[r2SCAN+rVV10] PdSrSb₃ (#57): cell volume V = 530.8 Å³, number of formula units Z = 4
[r2SCAN] Hg₄Mg₂SSe₅ (#156): cell volume V = 335.2 Å³, number of formula units Z = 1
[SevenNet-l3i5 (machine-learned potential)] Co7Ge (Fm-3m): cell volume V (Z = 4) = 357.1 Å³
[r2SCAN] ZnPd₂Ti (#139): cell volume V = 116.2 Å³, number of formula units Z = 2
[r2SCAN] OsSbTe (#14): cell volume V (12 atoms) = 269.8 Å³, volume per atom = 22.48 Å³
[WC] zinc-blende AlP (#216): cell volume V (8 atoms) = 163.7 Å³, volume per atom = 20.46 Å³
[MS-PBEl] CuAl2-type NiTa₂: cell volume V = 183.4 Å³, number of atoms in the cell = 12, volume per atom = 15.28 Å³
[r2SCAN+D3(BJ)+SOC] AgInSn (P42/mmc): cell volume V = 144.9 Å³, number of atoms in the cell = 6
[MACE-MPA-0+D3(BJ) (machine-learned potential)] RbLaS2 (R-3m): cell volume V (hexagonal axes) = 360.7 Å³, number of formula units Z = 3
[r2SCAN+rVV10] Cs4Ni2Te5S (C2): cell volume V = 922.3 Å³, number of formula units Z = 2, volume per atom = 38.43 Å³
[r2SCAN] Ag5Si (P-62m): cell volume V (Z = 1) = 101.0 Å³
[r2SCAN] Ir₄BiBa₅O₁₈ (#1): cell volume V = 436.5 Å³, number of formula units Z = 1, volume per atom = 15.59 Å³
[r2SCAN+rVV10] C₁₁H₁₃BrO₂Se (#9): cell volume V (Z = 4) = 1141 Å³
[r2SCAN] VCd₂₈Li₃Se₃₂ (#111): cell volume V = 1811 Å³, number of formula units Z = 1
[PBE] Sb (#221): cell volume V = 30.68 Å³, number of atoms in the cell = 1, volume per atom = 30.68 Å³
[HSEsol] Ir₂Si (#225): cell volume V = 172.0 Å³, number of formula units Z = 4
[r2SCAN] Ir₂PtO₆ (#136): cell volume V (Z = 2) = 193.1 Å³, volume per atom = 10.73 Å³
[r2SCAN+rVV10] Ga₂Os (#70): cell volume V = 336.0 Å³, number of formula units Z = 8
[LDA] InCuCoSb (#31): cell volume V (Z = 2) = 128.9 Å³
[r2SCANh] FeB-type TiB: cell volume V = 84.16 Å³, number of formula units Z = 4
[PBEsol] Ag₂LiNaSe₂ (#99): cell volume V = 118.7 Å³, number of formula units Z = 1, volume per atom = 19.78 Å³
[r2SCAN] Ir₃NiLa₂ (#166): cell volume V (hexagonal axes, Z = 3) = 329.6 Å³
[PBE+U] CoGa3O6 (R3): cell volume V (hexagonal axes, 30 atoms) = 292.8 Å³
[GFN1-xTB (tight binding)] AlGa₃P₃Sb (#25): cell volume V = 188.3 Å³, number of atoms in the cell = 8